Computed values

With MACE-MPA-0 (machine-learned potential), we obtain for intermetallic PtCu₂In [P4/mmm, tetragonal] a formation energy of -0.21 eV atom⁻¹.
Calculations on La2Pd6As3 [P-62m] with DFT-r2SCAN yield a formation energy of -0.91 eV atom⁻¹.
With AM05, we obtain for defect chalcopyrite HgIn2Te4 [I-4] a formation energy of -0.28 eV atom⁻¹.
Calculations on strontium hexaferrite (SrFe₁₂O₁₉) with DFT-PBE yield a formation energy of -1.36 eV atom⁻¹.
Calculations on cubic perovskite strontium chromite with DFT-r2SCAN yield a formation energy of -2.68 eV atom⁻¹.
Calculations on barium hydride (BaH₂) [Pnma, orthorhombic] with optB88-vdW yield a formation energy of -0.64 eV atom⁻¹. Experimentally, BaH2 (Pnma) has a formation enthalpy of -40.9 kcal/mol (298 K).
With DFT-r2SCAN, we obtain for intermetallic Zr₁₂AgZn₃ [P4/mmm, tetragonal] a formation energy of -0.08 eV atom⁻¹.
With r2SCANh, we obtain for CuAg₂₃S₈Br₈ [Cm, monoclinic] a formation energy of -0.29 eV atom⁻¹.